{"compound": "Ca2MgIn9", "space_group": "No. 123", "method": "r2SCAN", "conventional cell volume (12 atoms) [Å³]": 303.0}